DFT results

formula & symmetry & system & method & remark & result \\
\hline
Pt₃TeSSe₄ & P3m1 & - & r2SCAN+D3(BJ) & - & reflectivity at 589 nm 49.42 %; index of refraction n for 589 nm light 3.768; extinction coefficient at 589 nm 2.658; index of refraction n for 193 nm light 1.901; extinction coefficient at 193 nm 1.713 \\
magnesium metavanadate & C2/m & - & r²SCAN & doubtful: two programs disagree under PBEsol & reflectivity at 589 nm 15.88 %; extinction coefficient at 193 nm 1.325 \\
ordered Cd₀.₂₅Zn₀.₇₅O & P4̄m2 & biaxially strained by -0.75% in the (001) plane & GGA-PBEsol & - & reflectivity at 589 nm 14.23 %; index of refraction n for 589 nm light 2.057; extinction coefficient at 589 nm 0.498; index of refraction n for 193 nm light 2.005; extinction coefficient at 193 nm 0.576 \\
Ga5H9 & I4mm & at 2 GPa & G0W0+BSE & - & reflectivity at 589 nm 17.17 %; index of refraction n for 589 nm light 2.415 \\
MnFe₄Co₄Ni & P4mm & - & GGA-PBEsol & - & reflectivity at 589 nm 67.29 %; index of refraction n for 589 nm light 3.128; extinction coefficient at 589 nm 4.605; index of refraction n for 193 nm light 1.184; extinction coefficient at 193 nm 1.880 \\
TaTi₂C & Cmmm & - & GGA-PBEsol & - & reflectivity at 589 nm 52.31 %; index of refraction n for 589 nm light 3.078; index of refraction n for 193 nm light 1.599; extinction coefficient at 193 nm 2.238 \\
NaGaSbH & P6₃mc & - & HLE16 & - & reflectivity at 589 nm 26.71 %; index of refraction n for 589 nm light 3.064; extinction coefficient at 589 nm 0.454; index of refraction n for 193 nm light 1.511; extinction coefficient at 193 nm 2.187 \\
Zn₅CuSiO₈ & Immm & - & GGA-PBEsol & - & reflectivity at 589 nm 12.39 %; index of refraction n for 589 nm light 2.040; extinction coefficient at 589 nm 0.269; index of refraction n for 193 nm light 1.916; extinction coefficient at 193 nm 0.747 \\
Mg₅La & P4/mmm & - & r²SCAN & - & reflectivity at 589 nm 76.53 %; index of refraction n for 589 nm light 1.997; extinction coefficient at 589 nm 5.005; index of refraction n for 193 nm light 0.306; extinction coefficient at 193 nm 1.440 \\
Mg₇MnO₈ & P4/mmm & +0.5% uniaxial strain parallel to [110] & GGA-PBEsol & - & reflectivity at 589 nm 9.594 %; index of refraction n for 589 nm light 1.897; extinction coefficient at 589 nm 0.002; index of refraction n for 193 nm light 2.004; extinction coefficient at 193 nm 0.493 \\